formula & space group & functional & result \\
\hline
hexagonal Ba2MgTe3 (barium magnesium telluride) & P-6, #174 & DFT (PBEsol) & unit cell volume 299.2 Å³; number of formula units Z 1 \\
tetragonal CoNiCu3Al5 intermetallic & P4mm, #99 & PET-OMat-S (machine-learned potential) & unit cell volume 126.3 Å³; number of atoms in the cell 10; volume per atom 12.63 Å³ \\